DFT results

Calculations on Nb5Au2 [I4/mmm] with r²SCAN yield a ħω_p of 4.99 eV, an rms Fermi velocity ⟨v_F²⟩^(1/2) of 4.35 ×10⁵ m/s, a resistivity–mean free path product (ρλ) of 9.23 ×10⁻¹⁶ Ω m², a plasma frequency along the direction where it is lowest of 3.39 eV, a Drude plasma energy (maximum over directions) of 5.62 eV and a ρ0λ along the best axis of 7.31 ×10⁻¹⁶ Ω m².

With r²SCAN, we obtain for Cr₅Ge₃C [P6₃/mcm] a ħω_p of 1.94 eV, an rms Fermi velocity ⟨v_F²⟩^(1/2) of 1.75 ×10⁵ m/s, a resistivity–mean free path product (ρλ) of 24.8 ×10⁻¹⁶ Ω m², a plasma frequency along the direction where it is lowest of 1.81 eV, a Drude plasma energy (maximum over directions) of 2.19 eV and a ρ0λ along the best axis of 19.3 ×10⁻¹⁶ Ω m².